DFT results

| crystal | symmetry | theory | result | measured |
|---|---|---|---|---|
| Sn2O(CN2) | Pccn | r2SCAN meta-GGA | Cv (T = 50 K) 33.0 J/(mol K); Cv (T = 100 K) 63.6 J/(mol K); Cv (T = 200 K) 96.0 J/(mol K); Cv (T = 298 K) 112.2 J/(mol K); Cv (T = 600 K) 132.0 J/(mol K); Cv (T = 1000 K) 141.0 J/(mol K) | - |
| zinc-blende BeS | F-43m | r2SCAN+rVV10, quasi-harmonic to first order, at constant pressure, with the electrons' part, if any | r2SCAN-calculated heat capacity Cp at 300 K 36.4 J/(mol K) | heat capacity 34 J/(mol K) (298 K) |